Simulation summary

r²SCAN+DMFT at 600 K with a fixed double counting, paramagnetic, with an assumed rate for phonons run on Co8Pt3 [C2/m, no. 12] finished: resistivity at 600 K by DMFT = 26 μΩ cm
r²SCAN+DMFT at 600 K with a fixed double counting, paramagnetic, with an assumed rate for phonons run on FeCo4 [I4/m, no. 87] finished: resistivity at 600 K by DMFT = 52 μΩ cm, Seebeck coefficient at 600 K by DMFT = 1.1 μV/K